DFT results

1. titanium disulfide in Pa$\bar{3}$: GFN1-xTB (tight binding) unit cell volume (Z = 4) 198.2 Å³
2. zirconium gallium antimonide (Zr$_6$GaSb) in Pm$\bar{3}$: LAK unit cell volume (8 atoms) 180.2 Å³
3. mercury zinc selenide (HgZnSe$_2$) in Pm: Stillinger-Weber (force field) unit cell volume 101.3 Å³, number of formula units Z 1
4. antifluorite distrontium silicide: GAM unit cell volume (12 atoms) 433.6 Å³
5. CdMnO2 in Cm: PET-OMat-S (machine-learned potential) unit cell volume (24 atoms) 373.8 Å³
6. ordered In$_{0.5}$Al$_{0.5}$N in Pmn2$_1$: PET-OMat-S (machine-learned potential) unit cell volume (8 atoms) 104.5 Å³
7. D023 zirconium trialuminide: HSEsol unit cell volume 271.2 Å³, number of atoms in the cell 16
8. In$_7$Zn$_5$ intermetallic in Pmm2: r2SCAN unit cell volume 256.1 Å³, number of formula units Z 1
9. cobalt gallium germanide (Co$_5$Ga$_4$Ge) in P4/mmm: PBEsol unit cell volume (Z = 1) 115.6 Å³
10. copper indium gallium telluride (Cu$_2$InGaTe$_4$) in Amm2: PET-OMat-S (machine-learned potential) unit cell volume 475.4 Å³, number of formula units Z 2
11. triclinic C15H13Cl3EuN3O in P-1: r2SCAN+rVV10 unit cell volume (Z = 2) 799.2 Å³, volume per atom 11.10 Å³
12. barium zirconium titanium oxide (Ba$_2$ZrTiO$_6$) in P4/mmm: r2SCAN unit cell volume (10 atoms) 138.1 Å³